Task: estimate the BLYP result for Al₅Ni₂Zr in I4/mmm.
Answer: volume of the unit cell (Z = 2) 247.3 Å³ and volume per atom 15.45 Å³

Task: estimate the TM result for CsKLi2Te2 in P-3m1.
Answer: volume of the unit cell 193.8 Å³, number of formula units Z 1 and volume per atom 32.31 Å³